| compound | symmetry | case | theory | remark | result |
|---|---|---|---|---|---|
| apatite-type Sr5(PO4)3F | - | hole-type charge carriers | HSE06+SOC | The holes are so heavy that they may hop rather than move in bands, which the calculation assumes | max. power factor/τ (T = 300 K) 4.6 ×10¹⁰ W/(m K² s); max. power factor/τ (T = 600 K) 5.4 ×10¹⁰ W/(m K² s); max. power factor/τ (T = 900 K) 5.1 ×10¹⁰ W/(m K² s) |
| tetragonal Ba2 La1 Pt4 Sn3 | P-4m2 | - | r2SCAN | - | minimum platinum–tin bond distance d_min 2.69 angstrom; minimum lanthanum–platinum bond distance d_min 2.88 angstrom; minimum barium–platinum bond distance d_min 3.49 angstrom |
| trigonal Cu3 Hg1 Pd2 | P-3m1 | - | HSE06 | - | calculated band gap E_g 0.00 eV |
| hexagonal Au1 Hf3 Ni2 Zn3 | P-62m | - | r2SCAN | - | wavelength of the dip in reflectivity 700 nm; reflectivity at the bottom of the spectral dip 48 % |
| tetragonal Ni1 Rh1 Si2 Sr2 | P-4m2 | - | SevenNet-l3i5 (machine-learned potential) | - | lowest ω_opt(Γ) (< 0 if imaginary) 70.19 cm⁻¹ |
| Nb-1212 (Sr2GdCu2NbO8) | I4/mcm | - | r2SCAN | has imaginary modes; without LO-TO splitting | maximum zone-center phonon frequency (no LO-TO splitting) 857 cm⁻¹ |
| MnP3O9 | P-1 | - | r2SCAN+U | - | conduction-band density-of-states effective mass 16 mₑ; conduction band effective density of states N_c at room temperature 1.6e+21 cm^-3; energy distance to the next-lowest conduction band with the same spin orientation 2.10 eV; valence-band hole effective mass 27 mₑ; m_h* (DOS) 12 mₑ; hole effective density of states (Nv) at room temperature 1e+21 cm^-3 |
| wurtz-stannite AgCd2GaS4 | - | neutral missing Ag atom, Ag-rich | r2SCAN | - | formation energy E_f 1.40 eV |
| orthorhombic Hg4 Se2 Te3 Zn1 | Imm2 | - | PET-OMAD-S (machine-learned potential) | - | lowest ω_opt(Γ) (< 0 if imaginary) 10.54 cm⁻¹ |
| monoclinic Al1 Au1 Ca1 In1 | C2/m | - | r2SCAN | - | Im ε_inter at ħω = 3 eV 15; Im ε_inter at ħω = 5 eV 4.7 |
| trigonal Hf1 S6 V2 | P-31m | - | r2SCAN | doubtful: it includes the strain energy of another functional's geometry | E_form -1.24 eV/atom |
| Cs2BiOF5 | I4mm | - | PBEsol | - | lowest ω_opt(Γ) (< 0 if imaginary) 20.10 cm⁻¹; average high-frequency dielectric constant 2.330; direction-averaged n(0) 1.526; birefringence Δn (n_e − n_o) 0.032 |
| BiNi2InO6 | R3 | - | r2SCAN+U | - | bulk modulus 165 GPa |
| hexagonal B6 Sc2 Ta1 | P6/mmm | - | r2SCAN | - | resistivity × MFP, worst axis 15.1 ×10⁻¹⁶ Ω m² |
| orthorhombic Ba1 O3 Sn2 | Pnn2 | - | r2SCAN shifted to the HSE06 gap | - | calculated blueshift of the absorption onset from the bandgap 0.81 eV; threshold energy for direct absorption of 10 per micrometer 2.29 eV; α at 589 nm (direct transitions only) 2.2 per μm; maximum theoretical PV efficiency for a 0.5-micrometer-thick absorber (direct absorption only) 11.4 % |
| hexagonal Ca4 Cu1 P3 | P6_3/mmc | - | r2SCAN | - | average LO phonon energy 34 meV |
| monoclinic Ge1 S2 Se2 Si1 | C2/m | 1 + 1 superlattice | HSE06+D3 | - | volume per atom 28.9 Å³ per atom |
| rhombohedral Ba1 Co1 O8 P2 | R-3 | at 600 K | r2SCAN+U | - | median speed of the phonons responsible for heat conduction along the hardest heat-flow direction 2.2 km s⁻¹; median lifetime of heat-carrying phonons along the direction of lowest thermal conductivity 7.6 ps |
| orthorhombic Ag1 Br3 Na2 | Immm | - | rMGGAC | doubtful | m_h* (harmonic average over directions) 1.391 mₑ |
| NH4BePO4 | Pna21 | electrons | HSE06+SOC | - | max. power factor/τ (T = 600 K) 8.4 ×10¹⁰ W/(m K² s); max. power factor/τ (T = 900 K) 16 ×10¹⁰ W/(m K² s) |
| GaS monolayer/Sn(101) interface | - | - | r2SCAN+rVV10 | - | unrelaxed work of adhesion 0.279 J/m2; vertical distance between the monolayer and the surface 3.377 angstrom; WF of the contact 4.117 eV; vacuum-level shift ΔE_vac upon sheet adsorption -0.007 eV |
| orthorhombic Ba1 Ga2 Sn4 | Cmmm | - | r2SCAN | - | resistivity × MFP, worst axis 30.6 ×10⁻¹⁶ Ω m² |
| tetragonal Al2 Ga3 N6 Y1 | P-4m2 | - | PBEsol | - | lowest ω_opt(Γ) (< 0 if imaginary) 58.09 cm⁻¹; average high-frequency dielectric constant 6.004; direction-averaged n(0) 2.450 |
| rhombohedral Am1 Li3 S3 | R-3 | - | r2SCAN | - | calculated band gap E_g 0.00 eV |
| rhombohedral Br12 K6 Mo1 | R-3 | - | r2SCAN+rVV10 | - | absolute value of the nuclear quadrupole coupling constant of molybdenum 0.725 MHz; highest-frequency Mo NQR line 0.217 MHz |
| cubic Be6 Ni1 O8 | Fm-3m | - | MACE-MPA-0+D3(BJ) (machine-learned potential) | - | volume per atom 6.7 Å³ per atom |
| cubic B12 Eu1 Na1 | Fm-3m | - | r2SCAN | - | net magnetization 0.00 μB/atom |
| K3TeO4Cl | P-43m | - | MACE-MPA-0 (machine-learned potential) | - | lowest ω_opt(Γ) (< 0 if imaginary) 75.10 cm⁻¹ |
| monoclinic As1 La6 P3 Se2 | C2 | +0.8% biaxial strain in the (100) plane | HISS+SOC | - | calculated band gap E_g 0.00 eV |
| tetragonal Cu1 Ir1 Ti4 | P4/mmm | - | r2SCAN | - | D(E_F) with spin-orbit interaction 0.47 per eV per atom; binding energy per atom relative to free atoms (SOC included) 5.24 eV/atom |
| tetragonal Ba2 Ca6 La3 Sr1 | I4mm | +3% biaxial strain in the (110) plane, other dimensions held | PBEsol | without LO-TO splitting | maximum zone-center phonon frequency (no LO-TO splitting) 149 cm⁻¹ |
| orthorhombic VO2 (vanadium dioxide) | Pbca | (0 1 0)-oriented surface, O termination above V | r2SCAN | - | change in distance of the outermost O atoms from the slab midplane on relaxation 0.01 angstrom |